{"formula": "Pb5SSe3Te", "sg": "#160", "xc": "PET-OMAD-S (machine-learned potential)", "remark": "without LO-TO splitting", "highest optical phonon frequency at Γ [cm-1]": 195}
{"formula": "SnNp2Cl8", "sg": "#12", "case": "Mössbauer signal from 237Np nuclei", "xc": "r2SCAN+rVV10", "Np isomer shift relative to NpAl2 [mm/s]": 32}
{"formula": "MoSSe on Bi2Te3", "xc": "r2SCAN+rVV10 with HSE06 band edges", "remark": "this method failed a lab check: barrier for holes", "valence band discontinuity ΔE_v (positive if higher in Bi2Te3) [eV]": -0.0407}
{"formula": "Cu2RhSr2", "sg": "#71", "xc": "r²SCAN", "bulk elastic modulus [GPa]": 55}
{"formula": "Bi2ZnLa", "sg": "#129", "xc": "r2SCAN+rVV10", "shortest Zn–Bi distance [Å]": 2.87, "d_NN(Bi–Bi) [Å]": 3.34, "shortest La–Zn distance [Å]": 3.42}
{"formula": "TlK2Cl3", "sg": "#71", "case": "+1.5% biaxial strain in the (100) plane", "xc": "DSH", "calculated lowest direct bandgap [eV]": 6.662}
{"formula": "C14H14O7Zn", "sg": "#4", "xc": "HSE", "calculated electronic band gap [eV]": 3.59}
{"formula": "Ga2NAs", "sg": "#115", "case": "+1.5% shear strain between [110] and [001]", "xc": "GGA-PBEsol", "lowest Γ-point phonon frequency excluding acoustic modes (imaginary reported as negative) [cm-1]": 59.25}